With r2SCAN, we obtain for BaZn$_2$As$_2$ in P$\bar{3}$m1 a mean Ba Bader volume of 27.0 Å3, a mean Zn Bader volume of 16.2 Å3 and a mean As Bader volume of 30.6 Å3. With r2SCAN, we obtain for ZrTiMoCu in F$\bar{4}$3m an E$_{form}$ of -0.05 eV/atom.